First-principles data

Q: What does r2SCAN give for PdCu3Al2 (Fddd)?
A: The real part ε_1 of the complex permittivity for 633 nm light is -9.4 and the imaginary part of the dielectric constant at a wavelength of 633 nm is 9.1.

Task: estimate the r2SCAN+rVV10 result for Tl3Au2Br7 (thallium gold bromide) (I4/mmm, No. 139).
Answer: real part ε_1 of the complex permittivity for 633 nm light 1.1 and imaginary part of the dielectric constant at a wavelength of 633 nm 0.92

Task: estimate the r2SCAN result for the Mg-Zr-Pt compound MgZr2Pt2 (P4/mbm, No. 127).
Answer: real part ε_1 of the complex permittivity for 633 nm light -1.1 and imaginary part of the dielectric constant at a wavelength of 633 nm 20

Task: estimate the r2SCAN+rVV10 result for PdGe3Te4 (Imm2, No. 44).
Answer: real part ε_1 of the complex permittivity for 633 nm light -20 and imaginary part of the dielectric constant at a wavelength of 633 nm 31